Calculated properties

Compound	Space group	Functional	Remark	Result
C10H10I2N2Pd	C2/m	r²SCAN+rVV10	-	volume of the conventional unit cell (Z = 2) 635.3 Å³; volume per atom 12.71 Å³
Ga4Sb3P	P-43m	HISS	-	volume of the conventional unit cell 208.2 Å³; number of formula units Z 1
Ba2ZrMnO6	Fm-3m	DFT-PBEsol	not the ground state	volume of the conventional unit cell 515.5 Å³; number of atoms in the cell 40; volume per atom 12.89 Å³
ZrGa3	I4/mmm	SCAN	-	volume of the conventional unit cell 136.3 Å³; number of formula units Z 2
BiScO3	R3c	SevenNet-0 (machine-learned potential)	-	volume of the conventional unit cell (hexagonal axes, Z = 6) 422.0 Å³
SrMo2Si2C	P4/mmm	PET-OMAD-S (machine-learned potential)	-	volume of the conventional unit cell (Z = 1) 96.63 Å³
LaRhPtSi2	P4/nmm	DFT-HSE06	-	volume of the conventional unit cell (10 atoms) 176.8 Å³; volume per atom 17.68 Å³
Ba3CaHf2Se8	P-3m1	DFT-PBEsol	-	volume of the conventional unit cell 452.9 Å³; number of formula units Z 1
delta′-LiAl3	Pm-3m	PET-OMAD-S (machine-learned potential)	-	volume of the conventional unit cell 63.97 Å³; number of atoms in the cell 4
Zr2S	P63/mmc	r²SCAN+rVV10	-	volume of the conventional unit cell (Z = 2) 121.6 Å³
Ca2La2MgTi3O12	P-1	r²SCAN+rVV10	-	volume of the conventional unit cell (Z = 1) 233.0 Å³
Fe2Ni3Ga	P-3m1	DFT-r2SCAN	-	volume of the conventional unit cell (12 atoms) 139.3 Å³
Ni2CuGa	I4/mmm	DFT-r2SCAN	-	volume of the conventional unit cell (8 atoms) 90.56 Å³
KAlS2	P-4m2	r²SCANh	-	volume of the conventional unit cell (4 atoms) 103.8 Å³
VMoN2	P-6m2	DFT-r2SCAN	-	volume of the conventional unit cell 37.20 Å³; number of atoms in the cell 4
Hf2CS	R3m	SCAN	-	volume of the conventional unit cell (hexagonal axes) 174.8 Å³; number of formula units Z 3; volume per atom 14.56 Å³
FeNiAl2	P4/mmm	optB86b-vdW	-	volume of the conventional unit cell (4 atoms) 46.89 Å³; volume per atom 11.72 Å³
Hf3AlC	Pm-3m	SevenNet-0 (machine-learned potential)	-	volume of the conventional unit cell 90.36 Å³; number of atoms in the cell 5
anti-K2NiF4-type Ca4Sb2O	-	PBEsol+D4+SOC	-	volume of the conventional unit cell 341.6 Å³; number of atoms in the cell 14
MnVSe3F	Cm	r²SCAN+rVV10	-	volume of the conventional unit cell 2724 Å³; number of formula units Z 24; volume per atom 18.92 Å³
ScGaBiAlO6	R3	DFT-PBE	-	volume of the conventional unit cell (hexagonal axes, Z = 3) 337.6 Å³; volume per atom 11.25 Å³
Pd8AgTe2	Cm	DFT-r2SCAN	-	volume of the conventional unit cell (Z = 2) 374.4 Å³; volume per atom 17.02 Å³
Cu2KSe2	I4/mmm	BLYP	doubtful: it relaxed to a cell whose proportions differ from the given one's by over 8%	volume of the conventional unit cell 239.7 Å³; number of atoms in the cell 10
WHfS2Te2	P-6m2	rev-vdW-DF2	-	volume of the conventional unit cell (6 atoms) 140.8 Å³